Calculated properties

- Ti2AlN on 3C-SiC(110): r2SCAN energy per unit interface area 0.67 J m⁻²
- film of MgRh on 4H-SiC(0001): r2SCAN energy per unit interface area 1.14 J m⁻²
- film of MoIr on ZnO(10-10): r2SCAN energy per unit interface area 2.18 J m⁻²
- film of ScSi on AlN(0001): r2SCAN energy per unit interface area 1.92 J m⁻²
- SrSi on Si(111), with segregated Ti: r2SCAN energy per unit interface area 0.40 J m⁻²
- film of NiSi<sub>2</sub> on Si(110), with segregated Al: r2SCAN energy per unit interface area 0.61 J m⁻²
- film of GdB<sub>2</sub> on Si(100): r2SCAN energy per unit interface area 0.85 J m⁻²
- film of LaC<sub>2</sub> on InGaAs<sub>2</sub>(001): r2SCAN energy per unit interface area -0.31 J m⁻²
- film of LaZn on c-BN(110): r2SCAN energy per unit interface area 2.32 J m⁻²
- film of Mg on InP(110): r2SCAN energy per unit interface area -0.480 J m⁻²
- film of LaTe on AlGaN<sub>2</sub>(10-10): r2SCAN energy per unit interface area 0.87 J m⁻²
- film of WC on InAlAs<sub>2</sub>(110): r2SCAN energy per unit interface area 2.59 J m⁻²
- film of PtBi on ZnO(000-1): r2SCAN energy per unit interface area 1.17 J m⁻²
- ErSi on Si(111), with segregated Zn: r2SCAN energy per unit interface area 0.89 J m⁻²
- film of ZrZn on CdS(10-10): r2SCAN energy per unit interface area -0.83 J m⁻²
- film of PtSn<sub>2</sub> on Ge(100): r2SCAN energy per unit interface area 0.67 J m⁻²